1. InₓGa₁₋ₓP (x = 0.631) (space group F4̄3m), random-alloy phase: r2SCAN+rVV10 volume 23.4 Å³ per atom
2. LaPdAsO(100) surface (space group P4/nmm), top layer LaPdAsO, then LaPdAsO: r2SCAN tensile surface stress averaged over directions 0.8 N/m